DFT results

Ti6SiC2F6 (P-31m) was studied in rev-vdW-DF2, where its cell volume V equals 185.1 Å³ and its number of formula units Z equals 1.
NaBF4 (P21/m) was studied in r²SCAN, where its cell volume (12 atoms) equals 138.2 Å³ and its volume per atom equals 11.52 Å³.
GaO (Pbca) was studied in rev-vdW-DF2, where its volume of the unit cell (Z = 8) equals 234.6 Å³.
Within HSE, chalcopyrite ZnSnP2 (I-42d) is found to have a cell volume V (16 atoms) of 364.5 Å³.
NiCo4InSe8 (F-43m) was studied in r²SCAN, where its conventional cell volume equals 1043 Å³ and its number of formula units Z equals 4.
VLaN2 (P4/mmm) was studied in r²SCAN, where its unit cell volume (4 atoms) equals 54.52 Å³.
Within GGA-PBEsol, ZnIrLi2 (F-43m) is found to have a volume of the conventional unit cell (16 atoms) of 208.9 Å³.
Within TM, TaNdSbO (P4/nmm) is found to have a unit cell volume of 159.2 Å³ and a number of formula units Z of 2.
Cd5BeS6 (P3m1) was studied in HSE, where its conventional cell volume (Z = 1) equals 284.9 Å³ and its volume per atom equals 23.74 Å³.
Within r²SCAN, W2Nb2TaSi10 (Fmmm) is found to have a conventional cell volume (60 atoms) of 845.9 Å³ and a volume per atom of 14.10 Å³.
Cu2La (P6/mmm) was studied in GGA-PBEsol, where its conventional cell volume (Z = 1) equals 59.41 Å³.
NiPd4 (Fmmm) was studied in r²SCAN, where its unit cell volume (Z = 4) equals 283.1 Å³.
Within HSE, OsTh3Te2 (C2/m) is found to have a unit-cell volume (24 atoms) of 738.5 Å³.
Within r²SCAN, V6AlS12 (Imm2) is found to have a volume of the conventional unit cell of 1385 Å³ and a number of atoms in the cell of 76.
Within rMS-RPBEl, MnHgNa2Cl6 (R3) is found to have a volume of the conventional unit cell (hexagonal axes, 30 atoms) of 777.1 Å³ and a volume per atom of 25.90 Å³.
Mg4Cd3SSe6 (Cm) was studied in r²SCAN, where its volume of the unit cell equals 749.3 Å³ and its number of formula units Z equals 2.
NaN (Immm) was studied in r²SCAN, where its unit cell volume (Z = 8) equals 232.2 Å³.
Within PET-OMat-S (machine-learned potential), FeRuSc2O6 (R3) is found to have a conventional cell volume (hexagonal axes, 30 atoms) of 339.3 Å³.
GaAlCdTe4 (I-4) was studied in GGA-PBE, where its unit cell volume (14 atoms) equals 470.2 Å³.
Ni2La2I (P63/mmc) was studied in r²SCAN+rVV10, where its unit cell volume equals 256.1 Å³ and its number of formula units Z equals 2.
ZnLi2I4 (Pnma) was studied in r²SCAN+rVV10, where its cell volume equals 868.3 Å³, its number of atoms in the cell equals 28 and its volume per atom equals 31.01 Å³.
Within GGA-PBE, L12 PdCu3 (Pm-3m) is found to have a cell volume V of 51.48 Å³ and a number of formula units Z of 1.
Within r²SCAN+rVV10, TaCuF8 (P21/c) is found to have a cell volume of 488.4 Å³ and a number of formula units Z of 4.
Within GGA-PBEsol, W2Ta2CN3 (Pmm2) is found to have a unit cell volume (8 atoms) of 82.98 Å³ and a volume per atom of 10.37 Å³.